According to HSE06 hybrid DFT, Sr2ZnSnO5 (space group Cmc21) has a high-frequency relative permittivity of 3.68, a refractive index n of 1.92, a linear birefringence of 0.101, a reflectance R (hν < Eg) of 0.099 and an αel of 13.9 Å³ per formula unit. At the r2SCAN and r2SCAN+rVV10 level, monoclinic C16H14K2N6O5 (space group C2, #5) shows a high-frequency relative permittivity of 2.68, an ionic permittivity of 1.12, a refractive index n of 1.64, a linear birefringence of 0.136, a reflectance R (hν < Eg) of 0.058 and an αel of 38.0 Å³ per formula unit. At the HSE06 hybrid DFT level, orthorhombic GdO5Ti2 (space group Pbam, #55) shows a high-frequency relative permittivity of 4.95, a refractive index n of 2.23, a linear birefringence of 0.056, a reflectance R (hν < Eg) of 0.144 and an αel of 13.0 Å³ per formula unit. At the PBEsol+U level, monoclinic Nb3O5 (space group Cc, #9) shows a high-frequency relative permittivity of 7.15, an ionic permittivity of 7.93, a refractive index n of 2.67, a linear birefringence of 0.068, a reflectance R (hν < Eg) of 0.207 and an αel of 16.2 Å³ per formula unit. At the r2SCAN and r2SCAN+rVV10 level, elpasolite cesium sodium bismuth chloride (remark: has imaginary modes) shows a high-frequency relative permittivity of 2.97, an ionic permittivity of 5.78, a refractive index n of 1.72, a linear birefringence of 0.000, a reflectance R (hν < Eg) of 0.070 and an αel of 29.5 Å³ per formula unit. According to HSE06 hybrid DFT, orthorhombic Br4Na2Zn (space group Pnma, #62) has a high-frequency relative permittivity of 2.82, a refractive index n of 1.68, a linear birefringence of 0.034, a reflectance R (hν < Eg) of 0.064 and an αel of 18.1 Å³ per formula unit. At the r2SCAN meta-GGA level, trigonal GaLaO8P2 (space group P-3, #147) shows a high-frequency relative permittivity of 3.20, an ionic permittivity of 14.1, a refractive index n of 1.79, a linear birefringence of 0.005, a reflectance R (hν < Eg) of 0.080 and an αel of 14.3 Å³ per formula unit. According to HSE06 hybrid DFT, trigonal Ge2O8Sr3Zn (space group P-3m1, #164) has a high-frequency relative permittivity of 3.31, a refractive index n of 1.82, a linear birefringence of 0.063, a reflectance R (hν < Eg) of 0.085 and an αel of 19.8 Å³ per formula unit. At the r2SCAN+U and HSE06 level, monoclinic Ag2CuMnO4 (space group P2/m, #10) shows a high-frequency relative permittivity of 6.79, an ionic permittivity of 4.41, a refractive index n of 2.61, a linear birefringence of 0.245, a reflectance R (hν < Eg) of 0.198 and an αel of 15.1 Å³ per formula unit. At the HSE06 hybrid DFT level, tetragonal NiO2Rb2 (space group I4/mmm, #139) shows a high-frequency relative permittivity of 2.80, a refractive index n of 1.67, a linear birefringence of 0.173, a reflectance R (hν < Eg) of 0.063 and an αel of 10.1 Å³ per formula unit. According to HSE06 hybrid DFT, monoclinic AlCdCuTe3 (space group Cm, #8) has a high-frequency relative permittivity of 7.69, a refractive index n of 2.77, a linear birefringence of 0.057, a reflectance R (hν < Eg) of 0.221 and an αel of 29.0 Å³ per formula unit. According to r2SCAN meta-GGA, alpha-La2O6W has a high-frequency relative permittivity of 4.31, an ionic permittivity of 17.3, a refractive index n of 2.08, a linear birefringence of 0.020, a reflectance R (hν < Eg) of 0.122 and an αel of 17.0 Å³ per formula unit. At the HSE06 hybrid DFT level, Ca3BiAs (space group Pmmn) shows a high-frequency relative permittivity of 9.00, a refractive index n of 3.00, a linear birefringence of 0.094, a reflectance R (hν < Eg) of 0.250 and an αel of 26.3 Å³ per formula unit. At the r2SCAN+U and HSE06 level, tetragonal ClFeO3Sr2 (space group P4/nmm, #129) shows a high-frequency relative permittivity of 3.86, an ionic permittivity of 11.1, a refractive index n of 1.97, a linear birefringence of 0.090, a reflectance R (hν < Eg) of 0.106 and an αel of 12.9 Å³ per formula unit. According to r2SCAN meta-GGA, ScVO4 (space group Cmcm) has a high-frequency relative permittivity of 4.12, an ionic permittivity of 9.26, a refractive index n of 2.03, a linear birefringence of 0.073, a reflectance R (hν < Eg) of 0.116 and an αel of 9.51 Å³ per formula unit. According to r2SCAN and HSE06, Lu2CuO4 (space group I4/mmm) has a high-frequency relative permittivity of 4.55, an ionic permittivity of 24.2, a refractive index n of 2.13, a linear birefringence of 0.278, a reflectance R (hν < Eg) of 0.131 and an αel of 10.6 Å³ per formula unit.